First-principles data

When Ni<sub>3</sub>S (#12) is calculated with r2SCAN, the elastic modulus c<sub>44</sub> is 48.2 GPa, the elastic modulus c<sub>55</sub> is 50.1 GPa, the elastic modulus c<sub>66</sub> is 65.6 GPa, the elastic modulus c<sub>15</sub> is 19.8 GPa, the elastic modulus c<sub>25</sub> is 14.2 GPa and the elastic modulus c<sub>35</sub> is -3.7 GPa.